Task: estimate the r2SCAN+U result for lithium palladium chromium fluoride (LiPdCrF6) in P42nm.
Answer: spin polarisation of a current along its best direction 0.0 %, largest altermagnetic splitting 0.00 eV, mean altermagnetic splitting 0.000 eV and lead of the best altermagnetic order over the best other -2.3 meV per magnetic atom

Task: estimate the PET-OMat-S (machine-learned potential) result for intermetallic Nb2IrCu in Pmm2.
Answer: volume 16 Å³/atom

Q: What does GGA-PBEsol give for ScBi (scandium bismuthide) in P63/mmc?
A: The resistivity at 300 K of a square wire 8 nm wide is 53.3 μΩ cm.

Task: estimate the HSE result for Ruddlesden–Popper Cl2Cs2I2Pb.
Answer: theoretical band gap 3.1 eV
Experiment gives it an optical gap of 3.04 eV (direct, exciton absorption subtracted, UV-vis diffuse reflectance).

Q: What does PBEsol on HSE06 bands + spin-orbit coupling give for rock-salt SrTe in Fm-3m (at 0.5 GPa)?
A: The electron mobility at 300 K (mean over directions) is 75.42 cm²/(V s) and the hole mobility at 300 K (mean over directions) is 57.54 cm²/(V s).

Task: estimate the r²SCAN result for AgCrSe2 (silver chromium diselenide) in R3m.
Answer: density-of-states mass of the electrons 1.70 mₑ, electron mass in the lightest direction 0.44 mₑ, electron mass in the heaviest direction 0.86 mₑ, electrons' distance to the next band at their edge 0.99 eV, density-of-states mass of the holes 1.44 mₑ and hole mass in the lightest direction 0.91 mₑ

Task: estimate the PBE0 result for RbK3Nb3SbO12 in R-3m.
Answer: formation energy -2.3 eV/atom

Task: estimate the PBEsol, quasi-harmonic to first order result for ThB2 (thorium diboride) in P6/mmm.
Answer: mean linear thermal expansion at 300 K by PBEsol 6.2 10⁻⁶/K, mean linear thermal expansion from 300 to 1000 K by PBEsol 7.8 10⁻⁶/K and mean Grüneisen parameter at 300 K by PBEsol 1.25

Q: What does r²SCAN give for Cs2LaYS4 in R-3m?
A: The electronic permittivity is 4.49, the lowest optical vibration is 41 cm⁻¹ and the top vibration frequency is 290 cm⁻¹.

Task: estimate the r²SCAN result for the point defect He_i in hexagonal pentatitanium trisilicide.
Answer: binding energy of one added He atom -2.22 eV, volume that one added He atom takes up 4.7 Å³ and change of the cell's net moment with one He atom added 0.00 μB

Task: estimate the SCC-DFTB (tight binding) result for 4H-Ag in P63/mmc (-1.5% biaxial strain in the (0001) plane).
Answer: density of states within about 0.2 eV of the Fermi level 0.332 states/eV per atom, mean Fermi velocity 11.76 10⁵ m/s, energy relative to the unstrained cell 4.044 meV/atom and mean in-plane stress, positive in tension -2.572 GPa

Q: What does LAK give for CaMg2NSb in P4/mmm?
A: The formation energy is -0.8 eV/atom.

Task: estimate the r2SCAN+rVV10 result for calcium platinum boride (CaPt6B4) in P-3m1.
Answer: formation energy -0.4 eV/atom

Task: estimate the GGA-PBE result for L12 Ir3Sc in Pm-3m.
Answer: formation energy -0.6 eV/atom

Task: estimate the GGA-PBE result for EuIr4B4 in P42/n.
Answer: magnetic moment 0.7 μB/atom

Q: What does DFT-LDA give for PdZnF6 in R-3 (on the lattice of PdCdF6)?
A: The theoretical smallest direct gap is 1.521 eV.